According to r2SCAN+rVV10, an Au(001) coating on Sc2Si2O7(110) (thortveitite structure) has a spacing of 2.34 Å.

According to HSE06, hexagonal AuNbSe2 (P6_3/mmc, #194) has a calculated band gap with spin-orbit coupling of 0.00 eV.

At the PET-OMat-S (machine-learned potential) level, orthorhombic Ba2La2NaAgS6 (Amm2, #38) shows a formation energy of -1.75 eV per atom.

According to BEEF-vdW, rhombohedral Co3Sn2AgIn2 (R3m, #160) (in the Co3Ni2AgIn2 lattice) has a density of states within about 0.2 eV of the Fermi level of 0.524 states/eV per atom, a spin polarisation near the Fermi level of -1.15 % and a largest spin moment on one atom of 0.535 μB.

At the r2SCAN level, PdBe4Al (F-43m) shows a nearest neighbours (Be–Be) of 2.18 Å, a nearest neighbours (Pd–Be) of 2.56 Å and a nearest neighbours (Be–Al) of 2.57 Å.

According to r2SCAN with HSE06 band edges, Ho on Zn's site in brannerite-type ZnV2O6 (C2/m) (remark: further charges may be stable; 4f levels left out) has a transition level above valence band (+1/0) of 2.82 eV and a transition level below conduction band (+1/0) of 0.99 eV.

According to optPBE-vdW, a neutral Ca-on-Pt antisite (12-fold site) in triclinic CaPt5Sb (P-1, #2) (supercell of 42 atoms) has a density of states within about 0.4 eV of the Fermi level of 0.517 states/eV per atom.

At the r2SCAN+rVV10 level, Ag2CuBr2Cl (Cmc21) shows a distance to the next valence band of 0.25 eV.

According to HSE06, monoclinic EuVO3Cl (P2_1/c, #14) has a calculated gap of one spin of 4.87 eV.

According to r2SCAN+rVV10, a CoAl(110) coating on W2C(111) (ζ-Fe2N structure) has a work of separation of 3.48 J/m², a work of adhesion (at most twice the metal's surface energy) of 3.48 J/m², a contact angle of 72.5 degrees and a spacing of 1.76 Å.

According to r2SCAN, dellaite (Ca6Si3O11(OH)2) has an elastic constant (C45) of 3.2 GPa, an elastic constant (C46) of -3.0 GPa and an elastic constant (C56) of -0.4 GPa.

According to r2SCAN, orthorhombic AgAuZn5 (Imma, #74) has a permittivity at 633 nm (ε1) of -3.9 and a permittivity at 633 nm (ε2) of 26.